Calculated properties

Q: What does r2SCAN with spin–orbit coupling give for orthorhombic NaLiGeBr4 (Imma)?
A: The SOC-induced valence-band spin splitting is 0.00 meV, the valence-band spin-splitting constant is 0.00 eV Å, the conduction band spin-splitting energy is 0.00 meV and the linear spin-splitting coefficient of the conduction band is 0.00 eV Å.

Q: What does r2SCAN with spin–orbit coupling give for monoclinic Mg2Te2O7 (Cm)?
A: The SOC-induced valence-band spin splitting is 4 meV, the valence-band spin-splitting constant is 0.14 eV Å, the conduction band spin-splitting energy is 6 meV and the linear spin-splitting coefficient of the conduction band is 0.12 eV Å.

Task: estimate the r2SCAN with spin–orbit coupling result for trigonal Mg2Al2S5 (P-3m1).
Answer: SOC-induced valence-band spin splitting 0.00 meV, valence-band spin-splitting constant 0.00 eV Å, conduction band spin-splitting energy 0.00 meV and linear spin-splitting coefficient of the conduction band 0.00 eV Å

Q: What does r2SCAN with spin–orbit coupling give for Hf2ZrAu4Sn4 (I-42m)?
A: The SOC-induced valence-band spin splitting is 6 meV, the valence-band spin-splitting constant is 0.35 eV Å, the conduction band spin-splitting energy is 15 meV and the linear spin-splitting coefficient of the conduction band is 0.21 eV Å.

Task: estimate the r2SCAN with spin–orbit coupling result for Y2Te4O11 (C2/c).
Answer: SOC-induced valence-band spin splitting 0.00 meV, valence-band spin-splitting constant 0.00 eV Å, conduction band spin-splitting energy 0.00 meV and linear spin-splitting coefficient of the conduction band 0.00 eV Å

Task: estimate the r2SCAN with spin–orbit coupling result for orthorhombic SrGa4O7 (Pmn21).
Answer: SOC-induced valence-band spin splitting 0.00 meV and conduction band spin-splitting energy 0.00 meV

Task: estimate the r2SCAN with spin–orbit coupling result for α-RuP4 (P21/c).
Answer: SOC-induced valence-band spin splitting 0.00 meV, valence-band spin-splitting constant 0.00 eV Å, conduction band spin-splitting energy 0.00 meV and linear spin-splitting coefficient of the conduction band 0.00 eV Å

Q: What does r2SCAN with spin–orbit coupling give for BaLaReN4 (P21/m)?
A: The SOC-induced valence-band spin splitting is 0.00 meV, the valence-band spin-splitting constant is 0.00 eV Å, the conduction band spin-splitting energy is 0.00 meV and the linear spin-splitting coefficient of the conduction band is 0.00 eV Å.

Task: estimate the r2SCAN with spin–orbit coupling result for monoclinic Rb3K2NaBr6 (C2/m).
Answer: SOC-induced valence-band spin splitting 0.00 meV, valence-band spin-splitting constant 0.00 eV Å, conduction band spin-splitting energy 0.00 meV and linear spin-splitting coefficient of the conduction band 0.00 eV Å

Task: estimate the r2SCAN with spin–orbit coupling result for monoclinic Rb2Pb3O6 (C2/m).
Answer: SOC-induced valence-band spin splitting 0.00 meV, valence-band spin-splitting constant 0.00 eV Å, conduction band spin-splitting energy 0.00 meV and linear spin-splitting coefficient of the conduction band 0.00 eV Å

Q: What does r2SCAN with spin–orbit coupling give for triclinic Na8P8O24·6H2O (P-1)?
A: The SOC-induced valence-band spin splitting is 0.00 meV, the valence-band spin-splitting constant is 0.00 eV Å, the conduction band spin-splitting energy is 0.00 meV and the linear spin-splitting coefficient of the conduction band is 0.00 eV Å.

Task: estimate the r2SCAN with spin–orbit coupling result for monoclinic Na2Al2Sb3 (P21/c).
Answer: SOC-induced valence-band spin splitting 0.00 meV, valence-band spin-splitting constant 0.00 eV Å, conduction band spin-splitting energy 0.00 meV and linear spin-splitting coefficient of the conduction band 0.00 eV Å

Q: What does r2SCAN with spin–orbit coupling give for khibinskite (K2ZrSi2O7)?
A: The SOC-induced valence-band spin splitting is 0.00 meV, the valence-band spin-splitting constant is 0.00 eV Å, the conduction band spin-splitting energy is 0.00 meV and the linear spin-splitting coefficient of the conduction band is 0.00 eV Å.

Task: estimate the r2SCAN with spin–orbit coupling result for BaSiO3 (P212121).
Answer: SOC-induced valence-band spin splitting 16 meV, valence-band spin-splitting constant 0.31 eV Å and conduction band spin-splitting energy 0.00 meV

Task: estimate the r2SCAN with spin–orbit coupling result for K3NbO3S (P21/m).
Answer: SOC-induced valence-band spin splitting 0.00 meV, valence-band spin-splitting constant 0.00 eV Å, conduction band spin-splitting energy 0.00 meV and linear spin-splitting coefficient of the conduction band 0.00 eV Å

Q: What does r2SCAN with spin–orbit coupling give for cubic Cs3NbPo4 (I-43m)?
A: The SOC-induced valence-band spin splitting is 10 meV and the conduction band spin-splitting energy is 6 meV.